Within r2SCAN, Sr3Al3N5 (space group P-1) is found to have a single-axis rms displacement u_rms (Sr, 0 K) of 0.041 Å, a single-axis rms displacement u_rms (Al, 0 K) of 0.043 Å and a single-axis rms displacement u_rms (N, 0 K) of 0.056 Å.
Ba3Pt2Sb3 (space group Cmcm) was studied in r²SCAN+rVV10, where its lightness (L*) equals 71, its redness (a*) equals 0.00, its b* equals 7 and its chroma C* equals 7.
CaV3O8 (space group P2_1/m) was studied in r²SCAN+U, where its net spin moment equals 0.0 μB/atom.
Within HSE06, DyMoB4 (space group Pbam) is found to have a Sc (undoped, 300 K) of 360 uV/K, a Sc (undoped, 600 K) of 216 uV/K and a Sc (undoped, 900 K) of 147 uV/K.
Within r²SCAN+rVV10, zirconium fluoride (ZrF4) (space group Ccce) is found to have an electron effective mass along [100] of 2.9 m₀ and an electron mass parallel to the c-axis of 2.9 m₀.
Ba5Au (space group Cm) was studied in r2SCAN, where its net spin moment equals 0.1 μB/atom.
MoTcP2 (space group P-6m2) was studied in a learned potential, Reuss's bound at 300 K, on a structure that the potential relaxed and DFT didn't, where its Reuss bulk modulus at 300 K from a machine-learning interatomic potential equals 224.9 GPa.
NiAuAs2 (space group P-3m1) was studied in r2SCAN, where its nickel electric field gradient (Vzz) equals -1.56 ×10²¹ V/m², its electric field gradient asymmetry η at the nickel nucleus equals 0.00, its magnitude of the Ni quadrupole coupling constant equals 6.10 MHz, its highest pure quadrupole resonance frequency of nickel equals 3.05 MHz, its arsenic electric field gradient (Vzz) equals 3.74 ×10²¹ V/m² and its electric field gradient asymmetry η at the arsenic nucleus equals 0.00.
Within r²SCAN+rVV10, C8H6Cl2HgN4 (space group P2/c) is found to have an E_above_hull of 270 meV per atom, a cohesion energy of 4.75 eV/atom, a ρ_calc of 2.93 g/cm³ and a heat of formation with spin-orbit effects included of -0.072 eV/atom.
spinel nickel germanate (-1% biaxial strain in the (001) plane) was studied in rigid-ion Morse (force field), where its mean atomic volume equals 10 Å3/atom.
CsScTe2 (space group P6_3/mmc) was studied in r2SCAN, where its calculated energy band gap equals 1.2 eV.
Within r2SCAN, KYbP2O7·2H2O (space group P2_1/c) is found to have an E_above_hull of 16 meV per atom, a cohesion energy of 4.80 eV/atom, a ρ_calc of 3.51 g/cm³ and a heat of formation with spin-orbit effects included of -2.186 eV/atom.
Mg2Au4Al3 (space group Cmce) was studied in r2SCAN, where its ε″ (interband, 0.5 eV) equals 122, its ε″ (interband, 0.75 eV) equals 73, its ε″ (interband, 1 eV) equals 43, its ε″ (interband, 1.25 eV) equals 29, its ε″ (interband, 1.5 eV) equals 20 and its ε″ (interband, 2 eV) equals 14.
Within r²SCAN+rVV10, cubic Mg2Ge(111) on top of cubic Li2S(111) is found to have an interfacial work of separation of 0.464 J/m^2, a shortest film–substrate distance of 2.72 Å and an interface dipole Δ of 1.16 eV.
Within HSE06, titanium substituting for zirconium (TiZr) in zirconium oxide (ZrO2) (space group Pca2_1) is found to have a PL FWHM (300 K, hole capture, initial charge -1) of 0.69 eV.
Within r2SCAN, Sc3Hf3NbN8 (space group R-3m) is found to have a mean atomic volume of 12 Å3/atom.
K4LiNp3O12 (space group Im-3m) was studied in r2SCAN, where its calculated E_gap with SO coupling equals 0.33 eV.
Mg3PtIn (space group Pmmn) was studied in r2SCAN (remark: metallic, and in good metals electrons carry most of the heat), where its B/G ratio equals 2.45, its longitudinal sound velocity equals 4.05 km/s, its shear-wave speed cs equals 2.08 km/s, its vm equals 2.33 km/s, its T_Debye equals 254 K and its glass limit of κ_lat equals 0.61 W m⁻¹ K⁻¹.
Within r2SCAN, CrRuP (space group P-62m) is found to have a Ru–P nearest-neighbor distance of 2.32 Å and a Cr–P nearest-neighbor distance of 2.49 Å.
Mg2RhBi (space group P4/mmm) was studied in r2SCAN, where its ε″ (interband, 0.5 eV) equals 62, its ε″ (interband, 0.75 eV) equals 38, its ε″ (interband, 1 eV) equals 22, its ε″ (interband, 1.25 eV) equals 17, its ε″ (interband, 1.5 eV) equals 16 and its ε″ (interband, 2 eV) equals 11.
Sc4InSiC2 (space group P-6m2) was studied in r2SCAN, where its unscreened free-electron (Drude) plasma energy equals 4.40 eV, its smallest principal value of unscreened ħω_p equals 0.28 eV, its energy of the lowest plasmon mode equals 12.87 eV, its LSPR quality factor −ε′/ε″ (λ = 633 nm) equals 0.23 and its opaque-surface solar absorptance α_sol equals 46 %.
TiSiO4 (space group Cmmm) (+3% shear strain between [010] and [001]) was studied in r2SCAN, where its lowest optical-branch frequency at the BZ center (negative for an imaginary mode) equals 152.9 1/cm, its direction-averaged lattice contribution to the thermal conductivity at 300 K equals 27.52 W m⁻¹ K⁻¹ and its average lattice thermal conductivity of the isotopically pure crystal at 300 K equals 27.75 W m⁻¹ K⁻¹.
LiYS2 (space group I4_1/amd) (-1.6% biaxial strain in the (001) plane) was studied in PBEsol, where its lowest optical-branch frequency at the BZ center (negative for an imaginary mode) equals 106.1 1/cm, its direction-averaged optical dielectric constant equals 6.368, its polarization-averaged long-wavelength refractive index equals 2.523 and its optical anisotropy Δn (ne − no) equals -0.082.
MgPd3B (space group P4/mbm) was studied in r2SCAN, where its formation energy from the elements equals -0.5 eV/atom.